Formula, Space group, Functional, E_CNL − E_V [eV]
PbHg3CdZn4Sn3O16, P1, an estimate of the branch point (r2SCAN), 2.28